Computed values

## GdDySe2I2 [Pmm2]
r2SCAN+rVV10 results
unit cell volume (6 atoms): 212.4 Å³